Computed values

SrSiP2 in #122 was studied in DFT-PBE, where its energy of formation equals -0.71 eV per atom.